Calculated properties

According to r²SCAN+rVV10, AgC6F5 (space group Cmcm) has an average phonon frequency of the Ag atoms of 108 cm^-1, an average phonon frequency of the C atoms of 896 cm^-1 and an average phonon frequency of the F atoms of 361 cm^-1.
According to HSE06 + spin-orbit coupling, electrons in Ge3Te2Se (space group Pmmn) has a Seebeck coefficient at 300 K and a carrier concentration of 1e+18 cm⁻³ of -433 uV/K, a Seebeck coefficient at 300 K and a carrier concentration of 1e+19 cm⁻³ of -267 uV/K, a Seebeck coefficient at 300 K and a carrier concentration of 1e+20 cm⁻³ of -150 uV/K and a Seebeck coefficient at 300 K and a carrier concentration of 1e+21 cm⁻³ of -74 uV/K.